DFT results

According to PBE, zinc metastannate (Pnma) (remark: doubtful) has a directionally averaged hole effective mass (harmonic mean) of 3.928 m₀.